First-principles data

With an index that was given by hand, we obtain for HfTi2N4 in Cmcm, no. 63 (gap: HSE06, wavelength: 193, period: 100, width: 30, height: 150) (remark: with an index that was given by hand) a wire-grid extinction ratio (ER) at λ = 193 nm of 24.4 dB, a wire-grid polarizer transmittance at 193 nm of 28 %, a refractive index n of the film at 193 nm of 1.87 and an optical constant k of the film at 193 nm of 1.74.

With Meep, on r2SCAN+rVV10 with the gap of G0W0@r2SCAN, we obtain for LiGe3N4 in Pbca, no. 61 (gap: G0W0, wavelength: 193, period: 100, width: 30, height: 150) a wire-grid extinction ratio (ER) at λ = 193 nm of 28.1 dB and a wire-grid polarizer transmittance at 193 nm of 21 %.

Calculations on CaMg2N2 in P-3m1, no. 164 (gap: HSE06, wavelength: 193, period: 100, width: 30, height: 150) with an index that was given by hand (remark: a lower bound, with an index that was given by hand) yield a wire-grid extinction ratio (ER) at λ = 193 nm of 64.4 dB.